Computed values

Formula; Symmetry; Theory; CIE 1976 lightness; Color coordinate a*; b* (CIELAB color); Chroma (C*_ab)
TiTaMnFe; F-43m; r2SCAN; 81; -1; -3; 3
SrNi4P2; Cmmm; r2SCAN; 77; -2; 4; 5
Ca2PtIn; Amm2; r2SCAN; 75; -1; -2; 3
TaV3Ga2C2; P3m1; r2SCAN; 75; -1; -2; 2